Ac$_2$TeSe in R-3m by r2SCAN+rVV10 => unit cell volume (hexagonal axes) 409.2 Å³, number of formula units Z 3, volume per atom 34.10 Å³
LaYV2O6 in P4/mmm by PBE => conventional cell volume 115.5 Å³, number of formula units Z 1
La$_3$P$_2$Te in Immm by r2SCAN+rVV10 => unit cell volume 354.7 Å³, number of formula units Z 2
Ti2MoGeSi5 in C2 by optB88-vdW => cell volume 260.9 Å³, number of formula units Z 2